Simulation summary

Q: What does r2SCAN+rVV10 give for the (111) surface of Ba2CaTeO6 (Fm-3m)?
A: The surface energy γ is 1.40 J/m2.

Q: What does r2SCAN meta-GGA give for Sr5Ca2Sn3N2 (Cmmm)?
A: The N NQCC (absolute value) is 0.486 MHz and the highest nuclear quadrupole resonance frequency of nitrogen is 0.377 MHz.

Task: estimate the r2SCAN meta-GGA result for HfPdAl (P-62m).
Answer: Hf 5d PDOS at E_F (states/eV/Hf atom) 0.42, Pd 4d PDOS at E_F (states/eV/Pd atom) 0.11 and Al 3p PDOS at E_F (states/eV/Al atom) 0.12

Q: What does DFT (PBEsol) give for Ru3GaGe2 (P6/mmm) (remark: doubtful)?
A: The DOS within ~0.2 eV of E_F is 1.219 states/eV per atom.

Q: What does r2SCAN meta-GGA give for cubic InV6Si (No. 200)?
A: The d_NN(V–V) is 2.26 Å, the first-neighbor distance r(V–Si) is 2.67 Å and the first-neighbor distance r(V–In) is 2.73 Å.

Q: What does r2SCAN+rVV10 give for orthorhombic GaKRb2Sb2 (No. 72)?
A: The electron occupation of the 4p subshell per rubidium atom is 6.0, the rubidium 4p band centre (filled states only, valence band top at zero) is -12.10 eV, the electron occupation of the 3p subshell per potassium atom is 6.0, the potassium 3p band centre (filled states only, valence band top at zero) is -14.80 eV, the electron occupation of the 4s subshell per gallium atom is 1.2 and the gallium 4s band centre (filled states only, valence band top at zero) is -6.01 eV.

Task: estimate the r2SCAN+rVV10 with HSE06 band edges result for a Fm-3m Cu (100) contact to F-43m InP (100), coincidence cell 2 (remark: this method failed a lab check: a barrier's change between two metals on one substrate).
Answer: n-type barrier height 0.691 eV and p-type barrier height 0.691 eV
As measured, Cu on InP has a Schottky barrier for electrons of 0.44 eV (300 K, n-type) and a Schottky barrier for holes of 0.85 eV ((110) face, 300 K, p-type, chemically etched surface, I-V).

Q: What does r2SCAN+U give for orthorhombic Ni6OF11 (No. 38)?
A: The Pugh's ratio B/G is 2.88, the longitudinal sound velocity is 6.13 km/s, the transverse acoustic velocity is 2.99 km/s, the average sound velocity is 3.35 km/s, the θ_D is 448 K and the lower limit of lattice thermal conductivity is 1.4 W/m·K.

Task: estimate the r2SCAN meta-GGA result for tetragonal Zn5Au4Pt (No. 123).
Answer: electron occupation of the 5d subshell per platinum atom 9.4, band center ε_5d − E_F of occupied Pt states -3.50 eV, electron occupation of the 5d subshell per gold atom 9.8, band center ε_5d − E_F of occupied Au states -5.15 eV, electron occupation of the 3d subshell per zinc atom 10 and band center ε_3d − E_F of occupied Zn states -7.85 eV

Task: estimate the AM05 result for the neutral point defect V_Si in a sheet of Hf2SiAsTe2 (54-atom supercell) (remark: doubtful).
Answer: work function 4.41 eV

Q: What does r2SCAN meta-GGA give for tetragonal AuLaN (No. 129)?
A: The DOS at the Fermi level (SOC included) is 0.29 per eV per atom.

Task: estimate the r2SCAN with HSE06 band edges result for As on P's site in Ca3Ge2P4 (P21/c) (site 4e at 0.49 0.2 0.77, in the growth that favours it most).
Answer: E_form (E_F at midgap) 0.03 eV

Task: estimate the TASK result for rhombohedral AlLuB2O6 (No. 148) (+2.4% (0001) biaxial strain).
Answer: optical transition energy (median) 13.97 eV

Q: What does DD-RSH-CAM give for a bromine substitutional on arsenic in ZB indium monoarsenide?
A: The charge-state transition level (2+/+) referenced to the VBM is 0.46 eV, the charge-state transition level (2+/+) under the CBM is 0.01 eV, the charge-state transition level (+/0) referenced to the VBM is 0.47 eV and the charge-state transition level (+/0) under the CBM is 0.00 eV.

Q: What does r2SCAN meta-GGA give for PaHSe (P-6m2)?
A: The Pa-site μ_spin magnitude (incl. SOC) is 0.89 μ_B.

Task: estimate the DFT-LDA result for triclinic C10H6F6N2O2 (No. 2) (at a pressure of 4 GPa).
Answer: calculated minimum vertical band gap 2.904 eV

Q: What does a model fitted to full electron-phonon transport (PBEsol, on bands fitted to HSE06's, with spin-orbit coupling) give for orthorhombic InSbSe3 (No. 62)?
A: The (S²σ)_max for electrons is 9 μW/(cm K²).

Q: What does r2SCAN meta-GGA give for tetragonal tantalum oxide nitride (No. 109)?
A: The magnetization M is 0.00 μ_B/atom.

Task: estimate the r2SCAN+rVV10 result for monoclinic AgTl3K3Br8 (No. 12).
Answer: average spin moment m_s per Ag site including the moments it induces 1 μ_B

Q: What does DSH give for rhombohedral zinc silicon nitride (No. 160) (at a pressure of 10 GPa)?
A: The calculated minimum vertical band gap is 2.591 eV.

Task: estimate the r2SCAN meta-GGA result for hexagonal InPdSm (No. 189).
Answer: CIE L* 76 and a* coordinate in CIELAB color space -4

Q: What does G0W0@r2SCAN give for triclinic La4Se7S (No. 1)?
A: The quasi-particle gap from single-shot GW is 0.79 eV.

Task: estimate the PET-OMat-S+D3(BJ) (machine-learned potential) result for rhombohedral caesium hexafluorobromate (No. 166) (+1.5% (11-20) biaxial strain).
Answer: lowest q = 0 optical phonon frequency ν_opt (minus sign if imaginary) 27.96 cm^-1

Task: estimate the DFT (PBEsol) result for V substituting for Ta in Sr2ZrTaO6 (P-1) (1 in 4).
Answer: DOS within ~0.4 eV of E_F 0.185 states/eV per atom, near-E_F spin polarization 19.39 %, total spin moment m_s of the cell 2.578 μ_B and maximum local spin moment 1.726 μ_B

Q: What does r2SCAN meta-GGA give for monoclinic CoGeAs (No. 14)?
A: The fractional change in magnetic moment per fractional change in volume is 4.20 and the bulk modulus is 126 GPa.

Task: estimate the rMS-RPBEl result for Sc2TiN3 (P-3m1).
Answer: enthalpy of formation -1.75 eV/atom

Task: estimate the PET-MAD-S 1.6 (machine-learned potential) result for the (10-10) surface of trigonal Cu2Pt (No. 164) (film thickness 6.9 Å).
Answer: surface energy γ 1.92 J/m2

Task: estimate the r2SCAN meta-GGA result for Cu3Te4 (C2/m).
Answer: interband ε_2 at 3 eV 5.7 and interband ε_2 at 5 eV 5.8

Task: estimate the r2SCAN meta-GGA result for Ga3AlP4 (I-42m).
Answer: temperature derivative of thermal pressure in the a direction at 300 K 1.3 MPa/K, compressive thermal stress along b per unit temperature rise in a fixed cell at 300 K 1.3 MPa/K and temperature derivative of thermal pressure in the c direction at 300 K 1.2 MPa/K

Task: estimate the r2SCAN+rVV10 result for monoclinic CuTe2Br (No. 14).
Answer: E_exf 21.1 meV/Å², per-atom exfoliation energy 110 meV atom⁻¹ and IE (monolayer) 5.27 eV

Task: estimate the HSE06 hybrid DFT result for orthorhombic CdSmRbSe3 (No. 63) (remark: 4f levels left out).
Answer: calculated band gap 2.93 eV

Task: estimate the r2SCAN meta-GGA result for cubic SnPdAg2 (No. 216).
Answer: electron occupation of the 4d subshell per silver atom 9.8, band center ε_4d − E_F of occupied Ag states -5.14 eV, electron occupation of the 4d subshell per palladium atom 9.5, band center ε_4d − E_F of occupied Pd states -2.90 eV, electron occupation of the 5s subshell per tin atom 1.5 and band center ε_5s − E_F of occupied Sn states -7.93 eV